compound, symmetry, system, functional, result
hexagonal CoRu3, P63/mmc, -, DFT (r2SCAN), largest magnetic moment from the spin density integrated over an atomic sphere 1.34 μ_B
PbCd2Te3, Imm2, -, DD-RSH-CAM, computed bandgap 1.99 eV
tetragonal La2AgSb4, P-4m2, -, r²SCAN+rVV10, real part of the relative permittivity at 633 nm 1.6; imaginary permittivity ε″ at 633 nm 8.4
Na2SrSe2, P-3m1, -, hybrid DFT (HSE06), cell length a 4.616 Å; c-axis length 7.528 Å; calculated density 3.486 g/cm3; mean nearest-neighbour (NN) spacing 2.929 Å; mean separation ⟨d⟩ between selenium and its 7 closest neighbors 3.020 Å
cubic TiNi2, Fd-3m, "ε_[001] = +0.8%, uniaxial", DFT (r2SCAN), lowest zone-center optical phonon frequency (negative if imaginary) -31.51 cm-1
orthorhombic VMn5Co6, Cmmm, -, r²SCAN + SOC, magnetocrystalline anisotropy constant 0.068 MJ/m³; E_MCA 0.0049 meV per magnetic atom; μ₀H_a 0.092 T; magnetic hardness parameter κ 0.16; BH_max limit 128 kJ/m³; spin magnetization μ₀M 1.84 T
rhombohedral CaSc2HfS6, R3, -, r²SCAN shifted to the HSE06 gap, RI (long-wavelength limit) 2.55; ion-clamped dielectric constant 6.49; refractive index at a wavelength of 589 nm 2.77; long-wavelength Δn 0.009; optical anisotropy Δn (589 nm) 0.027; ν_d 8.0
Cs4ScPu3S8, R-3m, -, r²SCAN+rVV10, NN Sc–S separation 2.67 Å; NN Pu–S separation 2.79 Å; NN Cs–S separation 3.44 Å
"AlAs (100)/MgGeP2 (001) interface, coincidence cell 2", -, -, r²SCAN+rVV10, shortest cross-interface distance d_min 2.38 Å
tetragonal K3MnBrF6, P4/mbm, -, r²SCAN+U, computed bandgap 2.60 eV
cubic magnesium polonide (MgPo), F-43m, (110) slab, DFT (r2SCAN), E_vac − E_VBM 5.65 eV
Yb2FeS4 thiospinel, -, -, DFT (r2SCAN), DOS-weighted average of E − E_F over occupied S 3p states -2.88 eV
cubic Fe7InN2, Fm-3m, -, DFT (r2SCAN), cell length a 7.696 Å; calculated density 7.776 g/cm3; mean nearest-neighbour (NN) spacing 2.084 Å; mean separation ⟨d⟩ between nitrogen and its 6 closest neighbors 1.924 Å
hexagonal Re2C, P63/mmc, -, DFT (r2SCAN), density of states at the Fermi level 0.24 per eV per atom
TiFeCoZn, Pmmm, -, DFT (r2SCAN), cobalt electric field gradient (V_zz) -2.40 ×10²¹ V/m²; (V_xx − V_yy)/V_zz at the Co site 0.10; unsigned quadrupole coupling constant (QCC) of Co 24.4 MHz; highest-frequency Co NQR line 5.21 MHz; zinc electric field gradient (V_zz) 3.34 ×10²¹ V/m²; (V_xx − V_yy)/V_zz at the Zn site 0.10
monoclinic Rh2Te2IBr, Cm, -, hybrid DFT (HSE06), computed monolayer energy gap 1.91 eV
tetragonal NdBi2O4I, P4/mmm, T = 300 K, DFT (r2SCAN), median free path ℓ of the phonons that carry heat 19 nm; median heat-carrier speed 1.9 km/s; median phonon lifetime (heat-carrying modes) 12 ps
monoclinic Ca2AlF8, C2/m, -, DFT (r2SCAN), NN Al–F separation 1.79 Å; NN Ca–F separation 2.26 Å
Cd4BeS5, I-4, -, DFT (r2SCAN), conduction-band effective mass 0.21 m0
orthorhombic Sc3Co2Zn9, Immm, -, DFT (r2SCAN), E_form -0.25 eV per atom
FrKAgAuTe2, P3m1, 1 + 1 superlattice, DFT (r2SCAN), volume 35.0 Å³ per atom
monoclinic potassium nitrite (KNO2), P21/c, -, DFT (r2SCAN), average partial charge on potassium by Bader partitioning 0.89 e; average partial charge on nitrogen by Bader partitioning 0.47 e; average partial charge on oxygen by Bader partitioning -0.68 e
orthorhombic Rb2Pd3Se4, Fddd, -, r²SCAN+rVV10, bulk modulus 27 GPa
tetragonal BiCrO4, I41/amd, -, DFT (r2SCAN), calculated density 6.37 g/cm3; cohesive energy of the solid 4.53 eV per atom